First-principles data

manganese(II) phosphate (Mn3(PO4)2) (P21/c, #14), neutral Vac_O, Wyckoff 4e, x = 0.13, y = 0.71, z = 0.14, oxygen-rich growth conditions / r²SCAN+U / ΔM_tot 0.0 Bohr magnetons